{"compound": "In4SrLi4Ge4", "space_group": "P-3m1", "method": "r2SCAN", "volume of the unit cell [Å³]": 285.7, "number of atoms in the cell": 13}
{"compound": "Al2W5C3", "space_group": "R-3m", "method": "PBEsol", "unit cell volume (hexagonal axes, Z = 3) [Å³]": 379.8}
{"compound": "CrMoAs4", "space_group": "Cm", "method": "PET-OMat-S (machine-learned potential)", "cell volume (Z = 2) [Å³]": 196.4}
{"compound": "MnS5F", "space_group": "C2", "method": "rev-vdW-DF2", "unit cell volume [Å³]": 273.0, "number of atoms in the cell": 14}
{"compound": "C8H26Al2N4", "space_group": "P-1", "method": "rVV10", "remark": "doubtful: the cell isn't fully relaxed", "cell volume [Å³]": 327.9, "number of atoms in the cell": 40}
{"compound": "WC-type tantalum(IV) carbide", "space_group": "P-6m2", "method": "PET-OMat-S (machine-learned potential)", "volume of the conventional unit cell [Å³]": 23.22, "number of formula units Z": 1}
{"compound": "Cu2Ba2CS", "space_group": "P-6m2", "method": "PBEsol", "conventional cell volume (Z = 1) [Å³]": 119.3}
{"compound": "RhMnSi", "space_group": "Pnma", "method": "r2SCAN", "volume of the conventional unit cell [Å³]": 167.2, "number of formula units Z": 4, "volume per atom [Å³]": 13.93}
{"compound": "Pd (palladium)", "space_group": "Fm-3m", "method": "r2SCAN", "unit cell volume (4 atoms) [Å³]": 59.58}
{"compound": "ScInN2", "space_group": "P4/mmm", "method": "RPBE", "cell volume [Å³]": 50.51, "number of atoms in the cell": 4}
{"compound": "Ca(BF4)2 (calcium tetrafluoroborate)", "space_group": "I41/acd", "method": "r2SCAN", "volume of the conventional unit cell (88 atoms) [Å³]": 1216}
{"compound": "MoNb2Ti", "space_group": "Fm-3m", "method": "PET-OMAD-S (machine-learned potential)", "unit cell volume (16 atoms) [Å³]": 263.2}
{"compound": "chalcopyrite copper indium disulfide", "method": "PBEsol", "unit cell volume (16 atoms) [Å³]": 332.0}
{"compound": "Ga5ZnAg6", "space_group": "C2/m", "method": "PET-OMAD-S (machine-learned potential)", "volume of the unit cell (24 atoms) [Å³]": 390.0, "volume per atom [Å³]": 16.25}
{"compound": "cubic Sr2NiWO6", "space_group": "Fm-3m", "method": "r2SCAN", "volume of the conventional unit cell [Å³]": 492.0, "number of atoms in the cell": 40}
{"compound": "TiC (titanium(IV) carbide)", "space_group": "P3m1", "method": "PBE", "volume of the unit cell [Å³]": 113.6, "number of formula units Z": 5, "volume per atom [Å³]": 11.36}
{"compound": "GaInNa2Se4", "space_group": "I-4", "method": "PET-OMAD-S+D3(BJ) (machine-learned potential)", "remark": "doubtful: it relaxed to a cell whose proportions differ from the given one's by over 8%", "unit cell volume [Å³]": 413.8, "number of formula units Z": 2}
{"compound": "YVO2(SeO3)2", "space_group": "Aem2", "method": "r2SCAN", "cell volume V [Å³]": 618.2, "number of atoms in the cell": 48, "volume per atom [Å³]": 12.88}
{"compound": "Cs2CuScBr6", "space_group": "Fm-3m", "method": "r2SCAN+rVV10", "unit-cell volume (40 atoms) [Å³]": 1206}
{"compound": "GaZnMg14", "space_group": "Amm2", "method": "PBE", "unit cell volume (Z = 2) [Å³]": 697.3, "volume per atom [Å³]": 21.79}
{"compound": "SnAl8O14", "space_group": "C2/m", "method": "r2SCAN", "unit-cell volume [Å³]": 925.5, "number of formula units Z": 4}
{"compound": "PtPbAsO6", "space_group": "P312", "method": "optB88-vdW", "cell volume (Z = 1) [Å³]": 116.4}
{"compound": "CuMo5", "space_group": "P4/mmm", "method": "r2SCAN+SOC", "volume of the unit cell (Z = 1) [Å³]": 90.07, "volume per atom [Å³]": 15.01}
{"compound": "Bi2Ga3CuSe2", "space_group": "P-4m2", "method": "PET-OMat-S (machine-learned potential)", "conventional cell volume (8 atoms) [Å³]": 224.0}